Simulation summary

DFT-r2SCAN gives Ba2SrCa2Ge2N6 (C2/m) a magnetic moment of 0.00 μB per formula unit.

DFT-r2SCAN gives intermetallic Na2CdPb (P63/mmc, No. 194) a magnetic moment of 0.00 μB per formula unit.

r2SCAN+rVV10 gives the potassium thallium protactinium selenide K3TlPa2Se6 (C2/m, No. 12) a magnetic moment of 0.00 μB per formula unit.

r2SCAN+U predicts that ZnMn(CO3)2 (R-3, No. 148) has a magnetic moment of 0.00 μB per formula unit.

r2SCAN+rVV10 gives the indium gallium aluminum phosphide In2GaAlP4 (I-4, No. 82) a magnetic moment of 0.00 μB per formula unit.

DFT-r2SCAN gives HfZr3 (P63/mmc) a magnetic moment of 0.00 μB per formula unit.

DFT-r2SCAN predicts that KLaSiS4 (P21/m, No. 11) has a magnetic moment of 0.00 μB per formula unit.

DFT-r2SCAN gives Fe5CoGa2 (P-4m2) a magnetic moment of 14.13 μB per formula unit.

r2SCAN+U gives the uranium plutonium fluoride UPu2F8 (C2/m, No. 12) a magnetic moment of 0.00 μB per formula unit.

DFT-r2SCAN gives the lanthanum niobium carbide LaNbC2 (P63/mmc, No. 194) a magnetic moment of 0.00 μB per formula unit.

DFT-r2SCAN predicts that intermetallic Ti2W5Tc (P4/mmm, No. 123) has a magnetic moment of 0.00 μB per formula unit.

DFT-PBE gives Zr2Ni (Fddd) a magnetic moment of 0.00 μB per formula unit.

DFT-r2SCAN predicts that Rb2AuAs (P3121) has a magnetic moment of 0.00 μB per formula unit.

DFT-r2SCAN predicts that intermetallic AcCd2Zn2 (I4/mmm, No. 139) has a magnetic moment of 0.00 μB per formula unit.

HSEsol gives the barium strontium cadmium phosphide BaSrCdP2 (Cmc21, No. 36) a magnetic moment of 0.00 μB per formula unit.

DFT-PBE gives thorium disilicide (P6/mmm, No. 191) a magnetic moment of 0.00 μB per formula unit.